Computed values

compound	space group	theory	geometric thickness of one layer (without vdW radii) [Å]	layer-to-layer distance in the crystal [Å]	shortest distance between atoms in adjacent layers [Å]
Nb2RhTe6	C2/m	r2SCAN+rVV10	4.22	6.43	3.53
NaU2O2Br6	Immm	r2SCAN+rVV10	3.80	6.45	3.85
YSeBr	Pmmn	r2SCAN+rVV10	6.17	7.94	3.92